Simulation summary

formula & symmetry & functional & result \\
\hline
polydymite (Ni3S4) & - & vdW-DF3-opt2 & cell volume V 830.5 Å³; number of formula units Z 8 \\
PuCe2LiS5 & Cmc2_1 & r²SCAN & unit-cell volume (36 atoms) 808.9 Å³ \\
Rh3CoV2 & Cmmm & r²SCAN & unit cell volume (Z = 2) 157.1 Å³; volume per atom 13.09 Å³ \\
Ta3Zr3Si4 & Amm2 & r²SCAN & unit cell volume (Z = 2) 341.3 Å³ \\
ZnGeN2 & P-6m2 & PBE+D3(BJ) & unit cell volume (4 atoms) 51.62 Å³ \\
zinc-blende ZnSe & F-43m & PBEsol & volume of the unit cell (8 atoms) 179.3 Å³ \\
AlVSrS4 & P4/nbm & PET-OMat-S (machine-learned potential) & unit cell volume (Z = 2) 343.2 Å³ \\
CuIrRuNb & Pmmm & revTPSS & unit cell volume 56.47 Å³; number of atoms in the cell 4; volume per atom 14.12 Å³ \\